Simulation summary

rhombohedral Co7Mn2Sc3 (No. 166) by r2SCAN => volume of the conventional unit cell (hexagonal axes, Z = 3) 497.5 Å³
orthorhombic indium monosulfide (No. 58) by PBEsol => cell volume V (Z = 4) 184.9 Å³
orthorhombic Au2Hg3S4 (No. 50) by r2SCAN => unit cell volume (18 atoms) 473.6 Å³
tetragonal O4UY (No. 123) by PBEsol => unit cell volume 74.01 Å³, number of formula units Z 1, volume per atom 12.34 Å³
SnO (Fm-3m) by optB88-vdW => volume of the conventional unit cell 138.8 Å³, number of formula units Z 4, volume per atom 17.35 Å³
trigonal LaMgNi2Zn2 (No. 164) by r2SCAN => unit cell volume (6 atoms) 105.8 Å³, volume per atom 17.63 Å³
orthorhombic Cs2PdS2 (No. 71) by HSE06 => unit cell volume 293.9 Å³, number of formula units Z 2
ScZr3N3 (Cm) by PBEsol => volume of the unit cell (14 atoms) 187.2 Å³